First-principles data

Crystal  Symmetry  Functional  Position of the strongest Raman peak [cm⁻¹]  Percentage contribution of the strongest mode to the total integrated Raman intensity  Scattering efficiency of the most intense Raman band [×10⁻⁹ per cm per sr]  Total Raman efficiency S_tot [×10⁻⁹ per cm per sr]  Directionally averaged high-frequency permittivity  observed
rhombohedral BiMgO3  R3, rhombohedral  r2SCAN  602  37  1600  4400  5.08  -
Na2LiBe2F7  P-421m  r2SCAN  523  55  4.5  8.1  1.78  -
tetragonal Ba3Y2O6  I4/mmm, tetragonal  r2SCAN  571  30  77  260  3.86  -
dehydroxylated pyrophyllite (Al2Si4O11)  P-1, triclinic  r2SCAN+rVV10 and r2SCAN  250  40  28  71  2.37  -
Ag2Al2Te3S  C2  r2SCAN+rVV10 and r2SCAN  214  36  1300  3500  7.10  -
trigonal InSiS3  P-31m, trigonal  r2SCAN+rVV10 and r2SCAN  263  77  3100  4100  6.25  -
CaY2HfO6  R3  r2SCAN  508  26  65  250  3.81  -
wurtzite ZnS  P63mc  r2SCAN  282  45  18  39  5.38  ZnS (phase not stated): electronic permittivity = 5.14 (298 K)
monoclinic CaGeTe2  Pm, monoclinic  r2SCAN+rVV10 and r2SCAN  84  59  210000  350000  12.64  -
monoclinic KBPO4F  Cc, monoclinic  r2SCAN  587  21  14  68  2.24  -
orthorhombic Ca2LaVN4  Pmn21, orthorhombic  r2SCAN  408  16  360  2200  5.81  -
hexagonal BaZnOTe  P63mc, hexagonal  r2SCAN+rVV10 and r2SCAN  145  33  220  680  5.53  -
half-Heusler ZrNiGe  F-43m  r2SCAN  249  89  3900  4400  18.42  -
orthorhombic CuAlTeSe  I212121, orthorhombic  r2SCAN  173  42  2600  6100  7.84  -